Computed values

Compound; Space group; Method; ΔH_f [eV/atom]
Zr4IrPdP2; Pm; r²SCAN; -1.15
Hf3Nd3O14PbSb; #152; r²SCAN; -3.24